Computed values

A calcium substitutional on bismuth in Aurivillius-phase Ta$_2$Bi$_2$SrO$_9$ [No. 36] was studied in r²SCAN, against HSE06's band edges, where its donor level below the CBM equals 2.93 eV, its energy of the defect's acceptor level (E$_{VBM}$ = 0) equals 0.82 eV and its deepest defect level measured from the nearest band edge equals 0.82 eV.

A sodium interstitial defect in SnCdCu$_2$Se$_3$S [No. 8] was studied in a hydrogen-like model (on r²SCAN's band mass) (remark: a hydrogen-like estimate), where its donor level below the CBM equals 0.01 eV and its deepest defect level measured from the nearest band edge equals 0.01 eV.

Interstitial Br in α-SrSiO3 [C2/c] was studied in r²SCAN, against HSE06's band edges, where its donor level below the CBM equals 4.97 eV, its energy of the defect's acceptor level (E$_{VBM}$ = 0) equals 2.01 eV and its deepest defect level measured from the nearest band edge equals 2.01 eV.

Within r²SCAN, against HSE06's band edges, a hydrogen interstitial defect in chalcopyrite-type BeSiP$_2$ is found to have a donor level below the CBM of 0.54 eV, an energy of the defect's acceptor level (E$_{VBM}$ = 0) of 1.33 eV, a deepest defect level measured from the nearest band edge of 0.54 eV and a H⁺ interstitial formation energy at the valence band edge of 0.93 eV.

Within a hydrogen-like model (on r²SCAN+rVV10's band mass), a magnesium interstitial defect in In$_4$Te$_3$ [No. 58] (remark: a hydrogen-like estimate) is found to have a donor level below the CBM of 0.00 eV and a deepest defect level measured from the nearest band edge of 0.01 eV.

Within r²SCAN, against HSE06's band edges, a magnesium interstitial defect in rankinite (Ca$_3$Si$_2$O$_7$) is found to have a donor level below the CBM of 1.03 eV.

Within r²SCAN, against HSE06's band edges, a chlorine interstitial defect in Ta$_7$LaO$_{19}$ [No. 188] is found to have a donor level below the CBM of 2.89 eV, a deepest defect level measured from the nearest band edge of 1.79 eV and an energy of the defect's acceptor level (E$_{VBM}$ = 0) of 1.79 eV.

Within r²SCAN, against HSE06's band edges, a nickel substitutional on copper in wurtzite-stannite ZnCu$_2$SiSe$_4$ is found to have a donor level below the CBM of 1.18 eV, a deepest defect level measured from the nearest band edge of 0.50 eV, an energy of the defect's acceptor level (E$_{VBM}$ = 0) of 1.56 eV, a classical energy barrier to non-radiative capture at the defect of 2.46 eV and an acceptor PL peak energy of 1.06 eV.